HSE06 gives Ba₂IrAuN (barium iridium gold nitride) (P4/mmm) a cell volume (5 atoms) of 125.4 Å³. HSE06 gives Y₂Ga₂AlSb₅ (yttrium gallium aluminum antimonide) (R3m) a cell volume (hexagonal axes) of 1013 Å³, a number of formula units Z of 3 and a volume per atom of 33.78 Å³. r2SCAN+rVV10 gives Cs₃KPo₂ (P4̄m2) a cell volume of 350.5 Å³ and a number of formula units Z of 1. rSCAN gives SrAlO₃ (strontium aluminum oxide) (Pm3̄m) a cell volume of 54.49 Å³ and a number of formula units Z of 1. r2SCAN predicts that YPtSb (F-43m) has a cell volume of 285.5 Å³, a number of atoms in the cell of 12 and a volume per atom of 23.79 Å³. r2SCAN+rVV10 gives GaSn₃As₅ (gallium tin arsenide) (P2₁) a cell volume (Z = 4) of 861.5 Å³. r2SCAN+rVV10 gives C10H9N3O3 (P-1) a cell volume (Z = 2) of 440.5 Å³. r2SCAN+SOC predicts that ZrAl3-type Pd₃In has a cell volume of 255.5 Å³, a number of formula units Z of 4 and a volume per atom of 15.97 Å³. PBEsol predicts that scheelite-type calcium molybdate has a cell volume of 305.9 Å³ and a number of formula units Z of 4. LDA gives LaSc₂S₄I (P4/mmm) a cell volume (8 atoms) of 232.4 Å³ and a volume per atom of 29.05 Å³. r2SCAN+rVV10 predicts that HgAu₂S₂ (mercury gold sulfide) (P4₁2₁2) has a cell volume of 459.6 Å³, a number of formula units Z of 4 and a volume per atom of 22.98 Å³. r2SCAN predicts that Mg₁₄BiSb (magnesium bismuth antimonide) (P6̄m2) has a cell volume of 367.5 Å³ and a number of atoms in the cell of 16. r2SCAN gives Na₃YSc₂O₆ (sodium yttrium scandium oxide) (C2/m) a cell volume (24 atoms) of 296.6 Å³ and a volume per atom of 12.36 Å³. PBE predicts that CoPd intermetallic (Fd3̄m) has a cell volume (32 atoms) of 427.5 Å³ and a volume per atom of 13.36 Å³. r2SCAN predicts that KBaVO₄ (potassium barium vanadium oxide) (Pnma) has a cell volume (Z = 4) of 475.4 Å³. PBEsol predicts that rhombohedral perovskite lanthanum chromite (remark: not the ground state) has a cell volume (hexagonal axes, Z = 6) of 344.9 Å³. PBEsol gives HfZr₂C (hafnium zirconium carbide) (Cmmm) a cell volume (8 atoms) of 145.0 Å³. TM gives V₂CrP₆ (vanadium chromium phosphide) (P6/mmm) a cell volume of 110.6 Å³, a number of atoms in the cell of 9 and a volume per atom of 12.29 Å³. r2SCAN gives cubic vacancy-ordered double perovskite rubidium hexaiodotellurate a cell volume (Z = 4) of 1633 Å³ and a volume per atom of 45.36 Å³. r2SCAN+rVV10 gives Ga3PSe3 (C2221) a cell volume of 647.9 Å³ and a number of atoms in the cell of 28. r2SCAN predicts that Sc4Pt2AgZn (R-3m) has a cell volume (hexagonal axes) of 438.5 Å³ and a number of formula units Z of 3. r2SCAN gives Rb₂Pt₃Tl₄Pb intermetallic (P6/mmm) a cell volume of 390.9 Å³ and a number of formula units Z of 1. r2SCAN+D4 gives Li3Ag (Fm-3m) a cell volume (16 atoms) of 263.0 Å³. r2SCAN gives KNaTiF₆ (potassium sodium titanium fluoride) (P2₁/c) a cell volume (36 atoms) of 540.4 Å³.